Computed values

crystal & symmetry & method & reflectance (450 nm) [%] & reflectance (550 nm) [%] & reflectance (633 nm) [%] & reflectance (650 nm) [%] \\
\hline
Dy2Rh3Ge5 & Ibam & r2SCAN & 43 & 44 & 45 & 46 \\
YbPb3 & Pm-3m & r2SCAN & 78 & 80 & 83 & 83 \\
Ba2Pt8P & Amm2 & r2SCAN & 51 & 56 & 57 & 57 \\
MgIrSn & F-43m & r2SCAN & 55 & 59 & 64 & 65 \\